DFT results

[r2SCAN, harmonic] orthorhombic MgNiGe (Pnma): upper edge divided by lower edge of the lowest-frequency gap in the r2SCAN phonon spectrum (set to 1 without a gap) = 1, phonon zero-point energy computed with the r2SCAN functional = 34.7 meV per atom, harmonic vibrational entropy at 298 K from r2SCAN = 91.2 J/(mol K)
[PBEsol+DMFT] MnP-type RuP, at a pressure of 12 GPa: Sommerfeld coefficient γ = 3.424 mJ/(mol K²)
[r2SCAN+rVV10] orthorhombic PdBiSb (Pmn21): E above hull = 17 meV per atom, energy of cohesion = 3.53 eV per atom, DOS at EF = 0.43 per eV per atom, bare linear specific-heat coefficient γb = 3.06 mJ/(mol K²), theoretical density = 9.69 g/cm^3, formation energy E_f calculated with spin–orbit coupling (SOC) = -0.250 eV per atom
[r2SCAN] tetragonal CoRhIr2 (I-4m2): E above hull = 22 meV per atom, energy of cohesion = 6.10 eV per atom, DOS at EF = 0.93 per eV per atom, bare linear specific-heat coefficient γb = 8.76 mJ/(mol K²), theoretical density = 16.93 g/cm^3, formation energy E_f calculated with spin–orbit coupling (SOC) = -0.006 eV per atom
[r2SCAN] trigonal GaAlAsBi (P3m1): lowest zone-centre optic mode frequency (negative when imaginary) = 48.74 1/cm, direction-averaged CLTE at room temperature = 5.658 10⁻⁶/K, in-plane (⊥ c) coefficient of linear thermal expansion at room temperature = 5.474 10⁻⁶/K, linear thermal expansion coefficient parallel to the c axis at room temperature = 6.027 10⁻⁶/K, macroscopic Grüneisen parameter at room temperature = 0.666, Cp (300 K) = 93.36 J/(mol K)
[PBEsol+DMFT] tetragonal SrAlPdGe2 (I-4m2): Sommerfeld coefficient γ = 2.890 mJ/(mol K²)
[PBEsol+DMFT] Ru2CoCu (P-6m2): Sommerfeld coefficient γ = 19.664 mJ/(mol K²)
[r2SCAN] orthorhombic NiCu3Al2 (Cmmm): E above hull = 88 meV per atom, energy of cohesion = 4.19 eV per atom, DOS at EF = 0.34 per eV per atom, bare linear specific-heat coefficient γb = 4.86 mJ/(mol K²), theoretical density = 6.94 g/cm^3
[a learned potential, harmonic, on a structure that the potential relaxed and DFT didn't] tetragonal Na2BaO (P4/nmm): upper edge divided by lower edge of the lowest-frequency gap in the phonon spectrum computed with a machine-learning force field (1 without a gap) = 1, ZPE (MLIP) = 24.2 meV per atom, vibrational contribution to the entropy at T = 298 K (ML potential) = 162.8 J/(mol K)
[r2SCAN+U, quasi-harmonic to first order, at constant pressure, with the electrons' part, if any] perovskite YTiO3: Cp(300 K) from r2SCAN+U = 101.0 J/(mol K)
[r2SCAN+rVV10] orthorhombic PdSe2: E above hull = 9 meV per atom, energy of cohesion = 3.60 eV per atom, DOS at EF = 0.04 per eV per atom, bare linear specific-heat coefficient γb = 0.30 mJ/(mol K²), theoretical density = 6.69 g/cm^3; vs measured: density 6.77 g/cm³ (distorted pyrite-type orthorhombic)
[r2SCAN+rVV10] monoclinic Ba3Mg2Sb4 (C2/m): vibrational entropy at 50 K = 71.1 J/(mol K), vibrational entropy at 100 K = 171.9 J/(mol K), vibrational entropy at 200 K = 307.8 J/(mol K), vibrational entropy at 298 K = 392.4 J/(mol K), vibrational entropy at 600 K = 547.2 J/(mol K), vibrational entropy at 1000 K = 661.5 J/(mol K)